Computed values

We ran vdW-DF-cx on SrBi2O6 [P-31m, trigonal] and found that its formation energy per atom is -1.45 eV/atom.
We ran r2SCAN meta-GGA on YIr3Cu2 [P6/mmm, hexagonal] and found that its CIE L* is 84, its redness (a*) is 1, its CIE b* is 6 and its CIELAB chroma is 6.
When Y3ScO6 [Ia-3, cubic] is calculated with r2SCAN meta-GGA, the vibrational Helmholtz energy A_vib at 50 K is 62 meV atom⁻¹, the vibrational Helmholtz energy A_vib at 100 K is 60 meV atom⁻¹, the vibrational Helmholtz energy A_vib at 200 K is 53 meV atom⁻¹, the vibrational Helmholtz energy A_vib at 298 K is 37 meV atom⁻¹, the vibrational Helmholtz energy A_vib at 600 K is -48 meV atom⁻¹ and the vibrational Helmholtz energy A_vib at 1000 K is -218 meV atom⁻¹.
When Ca4In3Al [P4/mmm] is calculated with r2SCAN meta-GGA, the bulk modulus B0 is 38 GPa.
When Ta3Mo3N4 [Amm2, orthorhombic] is calculated with r2SCAN meta-GGA, the shear modulus is 185 GPa and the Young's modulus of elasticity is 467 GPa.
When Na6TlSb4 [C2/c, monoclinic] is calculated with r2SCAN+rVV10, the Fermi-level DOS including spin-orbit effects is 0.06 per eV per atom.
When BaMg2FeH8 [P-3m1, trigonal] (at 300 K) is calculated with r2SCAN meta-GGA, the frequency ω at which the normalized cumulative κL reaches 50% is 70 1/cm and the frequency ω at which the normalized cumulative κL reaches 90% is 217 1/cm.
When LaNi2Sn [R-3m, rhombohedral] is calculated with r2SCAN+SOC, the volume is 20.2 A^3/atom.
When Rb2KYCl6 [P21/c, monoclinic] is calculated with r2SCAN+rVV10, the volume is 31.8 A^3/atom.
We ran r2SCAN meta-GGA on RbGaCr2O8 [C2/m, monoclinic] and found that its m*_DOS (electrons) is 7.0 m0, its Nc at room temperature is 4.6e+20 cm^-3, its energy separation to the next conduction band is 0.24 eV, its effective mass of a hole (m*h) is 3.3 m0, its mdh* is 5.1 m0 and its Nv at room temperature is 2.9e+20 cm^-3.
When BaCeCuSeS2 [Cmcm] is calculated with r2SCAN+rVV10, the magnitude of the S quadrupole coupling constant is 8.83 MHz and the highest nuclear quadrupole resonance frequency of sulfur is 4.41 MHz.
We ran DFT (PBEsol) on In3Ga2Al2P7 [I-4m2] (remark: doubtful) and found that its average high-frequency dielectric constant is 10.19 and its static refractive index n(0) averaged over directions is 3.192.